Simulation summary

Within r²SCAN + spin-orbit coupling, alpha-AgSbS2 (C2/c) is found to have a Seebeck coefficient S (undoped, DOS scattering, 900 K) of -775 μV K⁻¹.